DFT results

GeSi15C16 [Pm]
functional: r2SCAN+rVV10
density: 3.42 g/cm³
energy above the convex hull of competing phases: 26 meV per atom
cohesive energy per atom: 6.52 eV per atom

HgS [P42/mnm]
functional: r2SCAN meta-GGA
density: 7.025 g/cm³
average nearest-neighbor distance ⟨dNN⟩: 2.518 angstrom
unit cell dimension a: 7.217 angstrom
unit-cell edge length c: 4.224 angstrom
shortest interatomic distance involving Hg: 2.518 angstrom
observed: HgS (phase not stated): density 8.1 g/cm³ (given as specific gravity)

In4Te2Se3 [P-3m1]
functional: rev-vdW-DF2
density: 6.38 g/cm³
energy above the convex hull of competing phases: 20 meV per atom
N(EF): 0.22 per eV per atom

MgSn2Zn2O5 [R3m]
functional: r2SCAN meta-GGA
density: 5.494 g/cm³
average nearest-neighbor distance ⟨dNN⟩: 2.029 angstrom
unit cell dimension a: 3.277 angstrom
unit-cell edge length c: 46.06 angstrom
average of the 4 shortest interatomic distances from the Sn site: 2.346 angstrom

Ca2PtN2 [Immm]
functional: r2SCAN+rVV10
density: 6.81 g/cm³
energy above the convex hull of competing phases: 142 meV per atom
cohesive energy per atom: 4.77 eV per atom

amorphous Si88Zr12 oxynitride with 46% N
functional: r2SCAN+rVV10
remark: a learned potential made the glass
density: 3.16 g/cm³

RaAg2Au4 [P42/mnm]
functional: r2SCAN meta-GGA
density: 13.18 g/cm³
energy above the convex hull of competing phases: 96 meV per atom
cohesive energy per atom: 3.26 eV per atom
N(EF): 0.30 per eV per atom

melt-quenched amorphous Al35.6Y4.4O60
functional: r2SCAN+rVV10
remark: a learned potential made the glass
density: 3.402 g/cm³
Young's modulus E: 141.097 GPa
average cation coordination number: 4.767
mean nearest-neighbour bond distance: 1.881 angstrom
formation energy per atom: -3.294 eV per atom

IrAg3 [Cmmm]
functional: r2SCAN meta-GGA
density: 13.06 g/cm³
energy above the convex hull of competing phases: 167 meV per atom
cohesive energy per atom: 3.77 eV per atom
N(EF): 0.56 per eV per atom

La12Cu6O25 [C2]
functional: r2SCAN+U
density: 7.07 g/cm³
energy above the convex hull of competing phases: 43 meV per atom

melt-quenched amorphous germanium-tellurium-sulfur (42 at.% Ge, 20 at.% Te and 38 at.% S)
functional: r2SCAN+rVV10
remark: a learned potential made the glass
density: 4.03 g/cm³

amorphous Ta70Si21La9 oxide
functional: r2SCAN+rVV10
remark: a learned potential made the glass
density: 6.421 g/cm³
Young's modulus E: 82.298 GPa
average cation coordination number: 5.363
mean nearest-neighbour bond distance: 1.967 angstrom
formation energy per atom: -3.079 eV per atom

Cu3InO6 [Cm]
functional: r2SCAN meta-GGA
density: 5.68 g/cm³
energy above the convex hull of competing phases: 85 meV per atom
cohesive energy per atom: 3.96 eV per atom
N(EF): 0.28 per eV per atom

Hf5ZrGa3N3 [Cm]
functional: r2SCAN meta-GGA
density: 10.99 g/cm³
average nearest-neighbor distance ⟨dNN⟩: 2.395 angstrom
unit cell dimension a: 5.545 angstrom
unit cell dimension b: 9.603 angstrom
unit-cell edge length c: 7.248 angstrom
β (conventional cell): 104.8 degrees

melt-quenched amorphous germanium-arsenic-selenium (5 at.% Ge, 27 at.% As and 68 at.% Se)
functional: r2SCAN+rVV10
remark: a learned potential made the glass
density: 4.31 g/cm³

PrNiSi [I41md]
functional: DFT (PBEsol)
density: 6.902 g/cm³
average nearest-neighbor distance ⟨dNN⟩: 2.539 angstrom
unit cell dimension a: 3.979 angstrom
unit-cell edge length c: 13.84 angstrom
average of the 12 shortest interatomic distances from the Pr site: 3.043 angstrom